First-principles data

We ran r2SCAN on zircon-type scandium phosphate (I4$_{1}$/amd, tetragonal) and found that its unit cell volume (24 atoms) is 251.8 Å³.

When Ti$_{3}$S$_{2}$Se$_{4}$ (P-3m1, trigonal) is calculated with rev-vdW-DF2, the volume of the unit cell (Z = 1) is 186.7 Å³.

When HfZr$_{3}$C$_{2}$N$_{2}$ (Cmmm, orthorhombic) is calculated with optB88-vdW, the unit cell volume (16 atoms) is 198.4 Å³.

When CdHgSSe (Pmm2, orthorhombic) is calculated with r2SCAN, the unit cell volume is 109.6 Å³ and the number of atoms in the cell is 4.

We ran PBE on CdHgZnS$_{3}$ (P3m1, trigonal) and found that its unit-cell volume is 146.1 Å³ and its number of atoms in the cell is 6.

When RuPb$_{4}$P$_{4}$ (P1, triclinic) is calculated with SOGGA11, the unit-cell volume (Z = 1) is 216.2 Å³ and the volume per atom is 24.02 Å³.

When β-Y2NCl3 (C2/m) is calculated with r2SCAN, the unit cell volume is 549.3 Å³, the number of atoms in the cell is 24 and the volume per atom is 22.89 Å³.

When RhIr$_{6}$ (R-3, rhombohedral) is calculated with r2SCAN, the unit cell volume (hexagonal axes) is 296.7 Å³ and the number of atoms in the cell is 21.

We ran r2SCAN+rVV10 on Tl$_{2}$SnTe$_{2}$ (R-3m, rhombohedral) and found that its unit-cell volume (hexagonal axes, Z = 3) is 500.5 Å³ and its volume per atom is 33.37 Å³.

When Zr$_{2}$CN (P4mm, tetragonal) is calculated with PBE, the unit cell volume is 151.1 Å³ and the number of formula units Z is 3.

We ran GFN1-xTB (tight binding) on Ge3Sn (P-4m2) and found that its cell volume V is 209.5 Å³ and its number of formula units Z is 2.

We ran r2SCAN on LaYAgAu (F-43m, cubic) and found that its unit cell volume (Z = 4) is 406.4 Å³.

When SnPbSi$_{2}$O$_{8}$ (P2/m, monoclinic) is calculated with PET-OMAD-S+D3(BJ) (machine-learned potential), the unit-cell volume is 122.8 Å³ and the number of atoms in the cell is 12.

We ran BEEF-vdW on CaZnO$_{2}$ (P3$_{1}$21, trigonal) and found that its unit cell volume is 174.2 Å³ and its number of formula units Z is 3.

We ran PBEsol on LaLuO$_{3}$ (lanthanum lutetium oxide) (P3m1, trigonal) and found that its unit-cell volume (5 atoms) is 71.54 Å³ and its volume per atom is 14.31 Å³.

When In$_{2}$SeS (R3m, rhombohedral) is calculated with LDA, the unit cell volume (hexagonal axes) is 315.9 Å³ and the number of atoms in the cell is 12.

When TiO$_{2}$ (titanium dioxide) (P3$_{2}$21, trigonal) is calculated with PBEsol, the volume of the unit cell (Z = 3) is 177.3 Å³.

When RuNi2Ge3 (P4/mmm) is calculated with r2SCAN, the cell volume (6 atoms) is 77.94 Å³ and the volume per atom is 12.99 Å³.

When rutile tungsten dioxide is calculated with PBEsol, the volume of the unit cell is 66.03 Å³ and the number of formula units Z is 2.

We ran r2SCAN on Sc4RhIr (C2/c) and found that its unit cell volume is 492.5 Å³, its number of atoms in the cell is 24 and its volume per atom is 20.52 Å³.

We ran r2SCAN on InGaAlN$_{2}$P (C2, monoclinic) and found that its volume of the unit cell is 364.5 Å³ and its number of atoms in the cell is 24.

We ran r2SCAN on Pd$_{3}$Tl (Pmm2, orthorhombic) and found that its unit cell volume (16 atoms) is 265.9 Å³ and its volume per atom is 16.62 Å³.

We ran PBE+D3(BJ) on WMo2ReS8 (P-6m2) and found that its unit cell volume (12 atoms) is 205.9 Å³.

We ran r2SCAN on Pt3C (P21/m) and found that its cell volume V (80 atoms) is 1110 Å³.